First-principles data

Cu2KRbH4 in P2/c by r²SCAN's bands fitted to HSE06's (with spin-orbit coupling) => band gap (+) or band overlap (−) of the band structure used, in HSE06 with SOC 2.46 eV